At the r2SCAN with HSE06 band edges level, a missing phosphorus atom in CdGeP2 chalcopyrite (in the growth that favours it most) shows an E_form (EF at midgap) of 1.59 eV. At the r2SCAN+rVV10 with HSE06 band edges level, a substitutional lanthanum impurity at the mercury site in cinnabar (HgS) (in the growth that favours it most) shows an E_form (EF at midgap) of 1.01 eV. According to r2SCAN+rVV10 with HSE06 band edges, a missing selenium atom in AsSe2 in C2 (site 4c at 0.03 0.28 0.93, in the growth that favours it most) (remark: further charges may be stable; From another starting structure this defect rearranged the whole cell, so a lower form exists, its energies are upper limits, and its levels may be wrong) has an E_form (EF at midgap) of 0.64 eV. According to r2SCAN with HSE06 band edges, a substitutional aluminum impurity at the zinc site in magnesium zinc selenide MgZn7Se8 in F-43m (site 24g at 0 0.25 0.25, in the growth that favours it most) has an E_form (EF at midgap) of -0.38 eV. According to r2SCAN with HSE06 band edges, interstitial magnesium in MgGeO3 ilmenite (in the growth that favours it most) has an E_form (EF at midgap) of 2.04 eV. According to r2SCAN with HSE06 band edges, a missing oxygen atom in tetragonal YOF (in the growth that favours it most) (remark: further charges may be stable) has an E_form (EF at midgap) of -1.46 eV. According to r2SCAN with HSE06 band edges, a molybdenum antisite on the scandium site in orthorhombic Mo3Sc2O12 (in the growth that favours it most) (remark: further charges may be stable) has an E_form (EF at midgap) of -0.01 eV. According to r2SCAN with HSE06 band edges, a substitutional chromium impurity at the magnesium site in wurtzite-stannite MgCu2SiSe4 (in the growth that favours it most) (remark: further charges may be stable) has an E_form (EF at midgap) of 0.92 eV. At the r2SCAN with HSE06 band edges level, a missing fluorine atom in beta-ZrBaF6 (site 16o at 0.19 0.13 0.75, in the growth that favours it most) shows an E_form (EF at midgap) of -1.92 eV. At the r2SCAN+rVV10 with HSE06 band edges level, a zinc antisite on the selenium site in magnesium zinc selenide MgZnSe2 in Pmn21 (site 2a at 0 0.43 0.13, in the growth that favours it most) shows an E_form (EF at midgap) of 2.76 eV. According to r2SCAN+rVV10 with HSE06 band edges, a missing antimony atom in Sb8Se3S9 in P-1 (site 2i at 0.14 0.82 0.53, in the growth that favours it most) has an E_form (EF at midgap) of 0.59 eV. At the r2SCAN with HSE06 band edges level, Li on Mg's site in Mg2ZnO3 in Cmc21 (in the growth that favours it most) (remark: further charges may be stable) shows an E_form (EF at midgap) of 0.68 eV. According to r2SCAN with HSE06 band edges, interstitial H in ErMoO4F in P21/c (in the growth that favours it most) has an E_form (EF at midgap) of -0.06 eV. According to r2SCAN with HSE06 band edges, interstitial zinc in cadmium zinc selenide CdZn3Se4 in P-43m (in the growth that favours it most) (remark: further charges may be stable) has an E_form (EF at midgap) of 1.23 eV. According to r2SCAN+rVV10 with HSE06 band edges, a substitutional magnesium impurity at the yttrium site in yttrium silver telluride YAgTe2 in P-421m (in the growth that favours it most) has an E_form (EF at midgap) of -0.02 eV. At the r2SCAN with HSE06 band edges level, a missing oxygen atom in Ho3LiGe2O8F2 in C2/c (site 8f at 0.23 0.41 0.67, in the growth that favours it most) (remark: further charges may be stable) shows an E_form (EF at midgap) of 1.00 eV. According to r2SCAN with HSE06 band edges, F on O's site in Sc2(SeO3)2(SeO4) in P21/c (site 4e at 0.23 0.53 0.48, in equilibrium with the phases into which the crystal would decompose) has an E_form (EF at midgap) of 1.69 eV. According to r2SCAN+rVV10 with HSE06 band edges, a substitutional indium impurity at the cadmium site in cadmium zinc selenide CdZnSe2 in P3m1 (in the growth that favours it most) has an E_form (EF at midgap) of -0.29 eV. According to r2SCAN with HSE06 band edges, a substitutional nitrogen impurity at the tellurium site in wurtzite BeTe (in the growth that favours it most) has an E_form (EF at midgap) of 1.59 eV. At the r2SCAN with HSE06 band edges level, a substitutional fluorine impurity at the oxygen site in magnesium zinc oxide MgZn3O4 in Cm (site 2a at 0.56 0 0.22, in the growth that favours it most) shows an E_form (EF at midgap) of -0.23 eV. According to r2SCAN+rVV10 with HSE06 band edges, interstitial Pa in RbPaS3 in Pm-3m (in the growth that favours it most) (remark: further charges may be stable) has an E_form (EF at midgap) of 2.23 eV. According to r2SCAN with HSE06 band edges, a missing silver atom in Al2Ag2Se3S in C2 (in the growth that favours it most) has an E_form (EF at midgap) of 0.01 eV. According to r2SCAN+rVV10 with HSE06 band edges, Sb on Al's site in InAl4Sb5 in Imm2 (site 4d at 0 0.2 0.0, in the growth that favours it most) (remark: further charges may be stable) has an E_form (EF at midgap) of 1.50 eV. At the r2SCAN with HSE06 band edges level, a substitutional lithium impurity at the strontium site in beta-SrCN2 (in the growth that favours it most) (remark: further charges may be stable) shows an E_form (EF at midgap) of 2.02 eV. According to r2SCAN with HSE06 band edges, a substitutional tin impurity at the bismuth site in bismuth magnesium oxide Bi2Mg4O9 in P-3c1 (in equilibrium with the phases into which the crystal would decompose) (remark: further charges may be stable) has an E_form (EF at midgap) of 1.49 eV. According to r2SCAN with HSE06 band edges, a substitutional nitrogen impurity at the sulfur site in Be2TeS in I-42d (in the growth that favours it most) (remark: further charges may be stable) has an E_form (EF at midgap) of 1.04 eV. At the r2SCAN+rVV10 with HSE06 band edges level, a substitutional arsenic impurity at the germanium site in La2GeI2 in R-3m (in the growth that favours it most) (remark: Its formation energy is below zero at every Fermi level, so either the crystal takes up this defect in bulk, or a competing phase that would limit it isn't listed) shows an E_form (EF at midgap) of -0.52 eV. According to r2SCAN with HSE06 band edges, a substitutional aluminum impurity at the silicon site in barium silicide Ba2Si in Pnma (in the growth that favours it most) has an E_form (EF at midgap) of 0.49 eV. According to r2SCAN with HSE06 band edges, a substitutional fluorine impurity at the oxygen site in thortveitite-type Lu2Si2O7 (site 2c at 0 0 0.5, in the growth that favours it most) has an E_form (EF at midgap) of 0.34 eV. At the r2SCAN with HSE06 band edges level, a substitutional oxygen impurity at the fluorine site in cesium gold fluoride CsAu2F7 in C2/c (site 4e at 0 0.68 0.25, in the growth that favours it most) (remark: further charges may be stable) shows an E_form (EF at midgap) of 1.36 eV. According to r2SCAN with HSE06 band edges, a substitutional samarium impurity at the silver site in chalcopyrite AlAgS2 (in the growth that favours it most) has an E_form (EF at midgap) of 2.21 eV. At the r2SCAN+rVV10 with HSE06 band edges level, a substitutional antimony impurity at the tin site in SnBa3TeS4 in Cmcm (in the growth that favours it most) (remark: further charges may be stable) shows an E_form (EF at midgap) of 1.07 eV.